{"compound": "orthorhombic Tl2PtI5", "space_group": "Fmmm, no. 69", "method": "r2SCAN+rVV10", "DOS at the Fermi level [per eV per atom]": 0.063}
{"compound": "rhombohedral Mg3CdS4", "space_group": "R-3m, no. 166", "system": "using the Mg3ZnS4 cell parameters", "method": "r²SCAN", "static relative permittivity": 14.0}
{"compound": "Ba2MgB6O12", "space_group": "R-3", "system": "at 600 K", "method": "r²SCAN", "κL [W/mK]": 1.6, "lattice thermal conductivity κL for 100 nm grains [W/mK]": 1.4, "thermal diffusivity of the lattice [mm²/s]": 0.53, "isochoric heat capacity Cv [MJ/(m³ K)]": 2.95}
{"compound": "MgAu2ZnGa", "space_group": "P3m1", "method": "HSE06", "average volume per atom [A^3/atom]": 18.5}
{"compound": "tetragonal VPd9Au2", "space_group": "P4/mmm, no. 123", "method": "r²SCAN", "normalized volume derivative of the magnetic moment, (V/M)(dM/dV)": 2.36, "hydrostatic bulk modulus [GPa]": 178}
{"compound": "monoclinic Sr2Au2Ga", "space_group": "C2/m, no. 12", "method": "r²SCAN", "optical dielectric constant (real part, 633 nm)": -5.7, "dielectric loss factor ε″ at 633 nm wavelength": 14}
{"compound": "SrPd9Sb2", "space_group": "I41/amd", "method": "r²SCAN", "lightness (L*)": 81, "redness (a*)": -1, "CIELAB b*": 1, "CIELAB chroma C*": 2}
{"compound": "MgOCl", "space_group": "C2/m", "method": "rVV10", "remark": "without LO-TO splitting", "highest-frequency Γ mode without LO–TO splitting [1/cm]": 876}
{"compound": "rhombohedral LaEu2", "space_group": "R-3m, no. 166", "method": "r2SCAN+rVV10", "Wulff shape elongation": 1, "flatness of the crystal's equilibrium form": 1.08, "fraction of the Wulff shape covered by the predominant {hkl} family [%]": 28, "average surface energy of the equilibrium crystal shape [J m⁻²]": 0.72, "formation energy of a 5-nanometer particle [eV/atom]": 0.220, "sphericity Ψ of the equilibrium particle shape": 0.96}
{"compound": "rhombohedral CoNiSi4", "space_group": "R-3m, no. 166", "method": "r²SCAN", "lightness (L*)": 66, "redness (a*)": -3, "CIELAB b*": -9, "CIELAB chroma C*": 10}
{"compound": "AgI", "space_group": "Fm-3m", "method": "HSE06", "theoretical VBM–CBM gap [eV]": 1.61, "measured": "AgI (phase not stated): band gap 2.82 eV"}
{"compound": "orthorhombic LaYO3", "space_group": "Ibca, no. 73", "method": "r²SCAN", "elastic compliance constant s11 at T = 0 K [1/TPa]": 8.96, "elastic compliance constant s22 at T = 0 K [1/TPa]": 8.59, "elastic compliance constant s33 at T = 0 K [1/TPa]": 8.59, "elastic compliance constant s12 at T = 0 K [1/TPa]": -3.02, "elastic compliance constant s13 at T = 0 K [1/TPa]": -3.18, "elastic compliance constant s23 at T = 0 K [1/TPa]": -3.05}
{"compound": "trirutile ZnTa2O6(103) surface", "method": "r²SCAN", "surface formation energy [J m⁻²]": 1.24}
{"compound": "SbAl4N2As3", "space_group": "I-4m2", "method": "PET-MAD-S 1.6 (machine-learned potential)", "remark": "without LO-TO splitting", "highest-frequency Γ mode without LO–TO splitting [1/cm]": 656}
{"compound": "SrCu3O4", "space_group": "Pm-3n", "system": "temperature: 300", "method": "Boltzmann equation in the hybrid HSE06", "average phonon linewidth-to-frequency ratio at 300 K from the Boltzmann transport equation with HSE06 [%]": 2.00}
{"compound": "Bi2O2Se", "space_group": "C2/c", "method": "r2SCAN+rVV10", "pressure coefficient dω/dp of the highest optical phonon [cm-1/GPa]": 2.3, "mode gamma of the highest-energy phonon": 0.26, "smallest Gruneisen parameter of phonon modes at 50 cm-1 and above": -0.61, "bulk modulus [GPa]": 55}
{"compound": "Heusler Ni2MnSb(111) surface", "space_group": "Fm-3m, no. 225", "system": "top layer Mn, then Ni", "method": "r²SCAN", "E_vac − EF [eV]": 3.50}
{"compound": "Ba6Ni7F26", "space_group": "Immm", "method": "r2SCAN+U", "conduction-band density-of-states effective mass [m₀]": 6.1, "effective density of states in the conduction band at 300 K [cm^-3]": 3.8e+20, "spacing of the two lowest conduction bands in the spin channel of the CBM [eV]": 0.06, "spin splitting between the conduction band edges [eV]": 0.16, "mh* [m₀]": 7.3, "m*_DOS,h [m₀]": 5.7}
{"compound": "monoclinic Rh4SiSb3", "space_group": "Pm, no. 6", "method": "r²SCAN", "elastic tensor component C11 [GPa]": 238, "elastic tensor component C12 [GPa]": 148, "elastic tensor component C13 [GPa]": 110, "elastic tensor component C22 [GPa]": 220, "elastic tensor component C23 [GPa]": 113, "elastic tensor component C33 [GPa]": 200}
{"compound": "triclinic LiSrAl3N4", "space_group": "P-1, no. 2", "method": "r²SCAN", "formation energy [eV/atom]": -1.37}
{"compound": "hexagonal In2Ni2Te", "space_group": "P-6m2, no. 187", "method": "PET-OMat-S (machine-learned potential)", "lowest ω_opt(Γ) (< 0 if imaginary) [1/cm]": 36.98}
{"compound": "Pnma PbBi2S4(001) on P4mm BaTiO3(100)", "method": "r2SCAN+rVV10", "W_sep [J m⁻²]": 1.10, "minimum interfacial distance [Å]": 2.53}
{"compound": "tetragonal Ti2Ag", "space_group": "I4/mmm, no. 139", "system": "ε_[001] = -0.5%, uniaxial", "method": "r²SCAN", "lowest ω_opt(Γ) (< 0 if imaginary) [1/cm]": 131.0}
{"compound": "tetragonal Ba3SiS5", "space_group": "I4/mcm, no. 140", "method": "r2SCAN+rVV10", "elastic tensor component C11 [GPa]": 69.2, "elastic tensor component C12 [GPa]": 26.1, "elastic tensor component C13 [GPa]": 37.3, "elastic tensor component C33 [GPa]": 79.4, "elastic tensor component C44 [GPa]": 38.3, "elastic tensor component C66 [GPa]": 27.6}